Within B3LYP, monoclinic Cr1 Cs1 Te2 [C2/m, no. 12] (remark: another spin order may be lower) is found to have a magnetic moment of 3.0 μB/formula unit.
Within rev-vdW-DF2, trigonal Se3 Sn1 Te3 V2 [P3m1, no. 156] (remark: another spin order may be lower) is found to have a net magnetic moment of 2.21 μB/formula unit.
PbHgF4 [R-3m] was studied in DFT-r2SCAN, where its total spin moment equals 0.00 μB per formula unit.
Within r2SCAN+U+rVV10, triclinic Ba1 Cl8 Ge2 Mn1 [P-1, no. 2] is found to have a net magnetic moment of 5.00 μB per formula unit.
orthorhombic In1 O4 P1 Zn1 [Pna21, no. 33] was studied in r2SCAN+rVV10, where its total magnetic moment equals 0.00 μB per formula unit.
SrGeSb [Cmcm] was studied in DFT-r2SCAN, where its net magnetic moment per formula unit equals 0.00 μB.
Within DFT (LDA), orthorhombic Ag14 Al1 Co1 [Cmmm, no. 65] (remark: another spin order may be lower) is found to have a total spin moment of 1.71 μB/formula unit.
Within r2SCANh, orthorhombic aluminum oxyfluoride (AlOF) [Pmn21, no. 31] is found to have a magnetic moment of 0.00 μB per formula unit.
La2Ni4ZnGe3 [P-4m2] was studied in DFT-r2SCAN, where its total magnetic moment equals 0.00 μB/formula unit.
Within LDA (VWN), Mn2CoIn [F-43m] (remark: doubtful; another spin order may be lower) is found to have a total spin moment of 1.98 μB per formula unit.
Within HSE03, Mn2FePb [F-43m] (remark: not the ground state) is found to have a net magnetic moment of 11.77 μB per formula unit.
orthorhombic B2 Cd2 Co3 [Cmmm, no. 65] was studied in DFT-HSE06 (remark: another spin order may be lower), where its total magnetic moment equals 4.07 μB per formula unit.
monoclinic C2 Nb2 O9 [C2/m, no. 12] was studied in HSEsol, where its magnetic moment equals 0.00 μB/formula unit.
Within DFT-r2SCAN, orthorhombic Cr1 Hf1 Mn1 [Imma, no. 74] is found to have a total spin moment of 0.05 μB/formula unit.
Within DFT-r2SCAN, hexagonal La1 P1 Pd1 [P63/mmc, no. 194] is found to have a total magnetic moment of 0.00 μB per formula unit.
Within r2SCAN+rVV10, orthorhombic Cs3 Cu1 S9 Te1 [Cmce, no. 64] is found to have a magnetic moment of 0.00 μB/formula unit.
Within DFT-r2SCAN, triclinic Ag2 Cl8 Cu3 [P-1, no. 2] is found to have a magnetic moment of 0.00 μB per formula unit.
Heusler Ru2MnGe was studied in BEEF-vdW (remark: in its own antiferromagnetic order), where its net moment equals 0.00 μB/formula unit.
Rh2Pd3Au4Hg2Cd8 [Cmmm] was studied in DFT-r2SCAN, where its magnetic moment per formula unit equals 0.00 μB.
orthorhombic Be1 Cl4 Li2 [Pnma, no. 62] was studied in r2SCAN0, where its total magnetic moment equals 0.00 μB per formula unit.
hexagonal La1 Ni3 Pt2 [P6/mmm, no. 191] was studied in DFT-r2SCAN, where its total magnetic moment equals 1.82 μB per formula unit.
Within MS0, cubic Dy1 Hg1 [Pm-3m, no. 221] (remark: other calculations of this phase find no net moment) is found to have a total spin moment per formula unit of 4.68 μB.
TiGa2Al [I4/mmm] was studied in DFT-r2SCAN, where its magnetic moment equals 0.00 μB/formula unit.
Within DFT-r2SCAN, orthorhombic strontium plutonate (SrPuO3) [Imma, no. 74] is found to have a net magnetic moment of 0.00 μB/formula unit.
Within r2SCAN+rVV10, CdZn2PBr3 [Pm] is found to have a magnetic moment of 0.00 μB per formula unit.
orthorhombic manganese sulfate (MnSO4) [Cmcm, no. 63] was studied in r2SCAN+U, where its magnetic moment equals 0.00 μB/formula unit.
LiNbO3-type manganese metastannate was studied in r2SCAN+U, where its net magnetic moment equals 0.00 μB per formula unit.
Within DFT-r2SCAN, orthorhombic Fe2 Si2 Sr1 [Fddd, no. 70] is found to have a net moment of 0.00 μB/formula unit.
orthorhombic Nb1 O8 Ti3 [C222, no. 21] was studied in DFT-PBE, where its net moment equals 0.39 μB/formula unit.
Co3NiAs12 [R-3] was studied in DFT-r2SCAN (remark: the magnetic order is undecided), where its net moment equals 0.63 μB/formula unit.
Within r2SCAN+U, ZrV2O6 [P21/c] is found to have a magnetic moment of 2.00 μB/formula unit.
monoclinic Ag11 As3 Ga1 Gd1 Se16 [Cm, no. 8] was studied in r2SCAN+rVV10 (remark: the magnetic order is undecided), where its net magnetic moment equals 7.00 μB per formula unit.